Within r2SCAN, Ba2AgCuSe2F2 (P-4m2) is found to have an enthalpy of formation of -2.24 eV atom⁻¹.
Within r2SCAN, Pr3HfAs2F7 (P63/mmc) is found to have an atomic volume of 16.0 A^3/atom.
Within GW (G0W0@r2SCAN), CaAlTaO5 (C2/c) is found to have a calculated bandgap of 6.38 eV.
Sc2AuZn16 (R3m) was studied in r2SCAN, where its mean Bader basin volume V_Bader of Sc equals 12.8 Å3, its mean Bader basin volume V_Bader of Au equals 21.8 Å3 and its mean Bader basin volume V_Bader of Zn equals 14.9 Å3.
Within r2SCAN, Zr3Pt (Pm-3n) is found to have a L* value of 86, a color coordinate a* of -5, a colour coordinate b* of 5 and a chroma (C*_ab) of 7.
Mg3Sc5N7 (R3m) was studied in r2SCAN, where its atomic volume equals 12.0 A^3/atom.
La2LuNi2 (Cmmm) was studied in HSE06, where its enthalpy of formation equals -0.26 eV atom⁻¹.
Within r2SCAN+U shifted to the HSE06 gap, RbUCl5 (C2/c) is found to have an energy at which direct absorption first reaches 1 per micrometre of 4.53 eV, a calculated energy difference ΔE (absorption onset minus band gap) of 1.15 eV, an energy at which direct absorption first reaches 10 per micrometre of 4.92 eV, a coefficient of direct absorption for 589 nm light of 0.00 per μm and a theoretical maximum power conversion efficiency of a 0.5 μm thick solar cell from direct absorption of 0.1 %.